Ra2Cu4AsP3 in Amm2 was studied in DFT-PBEsol, where its formation energy per atom equals -0.49 eV atom⁻¹.

WTeSe/Mo₀.₅W₀.₅S₂ bilayer was studied in r2SCAN+rVV10 with HSE06 band edges (remark: this method failed a lab check: barrier for holes), where its barrier height for holes going from Mo₀.₅W₀.₅S₂ to WTeSe equals -0.665 eV.

Al₃RhS₆ in R3̄ was studied in DFT-r2SCAN, where its frequency of the most intense IR-active phonon equals 361 cm⁻¹, its intensity of the strongest IR band equals 3011 km/mol, its total IR intensity equals 5997 km/mol and its largest ω_LO among the polar modes equals 438 cm⁻¹.

An Ag_Cd center in Cd₂SnSiAs₄ in I4̄ was studied in r2SCAN+rVV10, against HSE06's band edges, where its acceptor ionization energy equals 0.35 eV and its deepest defect energy level (above the VBM or below the CBM, whichever is closer) equals 0.35 eV.

YNiP in P63/mmc was studied in DFT-r2SCAN, where its real part ε_1 of the complex permittivity for 633 nm light equals -1.2 and its ε_2 at 633 nm equals 12.

Within DFT-HSE06, PbPd6Bi in P4/mmm is found to have a calculated E_gap of 0.00 eV.

Within DFT-r2SCAN, CaRu₂Al₉ in P6/mmm is found to have a CIELAB lightness L* of 80, an a* of -3, a CIELAB yellow-blue coordinate b* of 0.00 and a chroma (C*_ab) of 3.

Electron transport in antiperovskite Sr₃GeO in Pnma was studied in r2SCAN + spin-orbit coupling (remark: The undoped crystal's own electrons and holes change the coefficient by 10 μV/K or more up to 10¹⁸ per cm³ at 600 K and up to 10¹⁹ at 900 K, and the second set's often at heavier doping and lower temperature too. Those values hang on the gap, and on giving electrons and holes the same relaxation time. r2SCAN usually makes a gap too narrow. HSE06 gives these bands a gap of 0.70 eV), where its Seebeck coefficient at 600 K and a carrier concentration of 1e+18 cm⁻³ equals -469 μV/K, its Seebeck coefficient at 600 K and a carrier concentration of 1e+19 cm⁻³ equals -297 μV/K and its Seebeck coefficient at 600 K and a carrier concentration of 1e+20 cm⁻³ equals -138 μV/K.

Within DFT-r2SCAN, Li₂LaAlO₄ in I4̄2m is found to have a modulus of the lanthanum nuclear quadrupole coupling e²Qq/h of 6.60 MHz, a position of the highest-frequency peak in the lanthanum NQR spectrum of 1.42 MHz, an electric field gradient V_zz at Al of 0.29 ×10²¹ V/m², an electric field gradient asymmetry η at the aluminum nucleus of 0.00, a modulus of the aluminum nuclear quadrupole coupling e²Qq/h of 1.03 MHz and a position of the highest-frequency peak in the aluminum NQR spectrum of 0.310 MHz.

Within DFT-PBEsol, In₄Ga₃AlAs₈ in P4̄m2 is found to have an atomic volume of 25.4 Å³ per atom.

Within DFT-r2SCAN, WMnRhIr in Pmmm is found to have an ε_2^inter(0.5 eV) of 38, an ε_2^inter(0.75 eV) of 37, an ε_2^inter(1 eV) of 33, an ε_2^inter(1.25 eV) of 28, an ε_2^inter(1.5 eV) of 29 and an ε_2^inter(2 eV) of 44.

Ta₃TiRh₂ in P4mm was studied in DFT-PBEsol, where its wavenumber of the lowest-lying optical phonon at the Brillouin zone centre (negative if imaginary) equals 80.94 cm⁻¹.